Computed values

formula  space group  functional  size of the spin polarisation at Fermi level [%]
Ir$_{3}$Fe  No. 139  DFT-r2SCAN  1